Computed values

1. La4Pb3 in I-43d: r2SCAN total spin moment 0.00 μB per formula unit
2. TiYKS4 in Pmma: r2SCAN+rVV10 total spin moment 0.00 μB per formula unit
3. YFe2 in P63/mmc: LAK total spin moment 3.43 μB per formula unit
4. FeMn4 in I4/m: r2SCAN (remark: other calculations of this phase find no net moment) total spin moment 7.14 μB per formula unit
5. Lu2MnSn2 in C2/m: r2SCAN total spin moment 0.00 μB per formula unit
6. La4GeSe3 in I4/mmm: r2SCAN total spin moment 0.00 μB per formula unit
7. AlInNa2Te4 in I-4: r2SCAN+rVV10 total spin moment 0.00 μB per formula unit
8. Y3BaSi2 in C2/m: r2SCAN (remark: the magnetic order is undecided) total spin moment 0.58 μB per formula unit